Simulation summary

Q: What does r2SCAN+rVV10 give for ordered ZnTe$_{0.25}$Se$_{0.75}$ (R3m, #160) (at T = 300 K)?
A: The κ$_{lat}$ is 12 W m⁻¹ K⁻¹, the isotope-pure lattice thermal conductivity (LTC) is 13 W m⁻¹ K⁻¹, the phonon thermal conductivity for a grain size of 100 nm is 5.8 W m⁻¹ K⁻¹, the lattice thermal diffusivity is 7.2 mm²/s, the heat capacity at constant volume (C$_v$) is 1.66 MJ/(m³ K) and the heat-capacity-weighted anharmonic linewidth (% of frequency) is 1.0.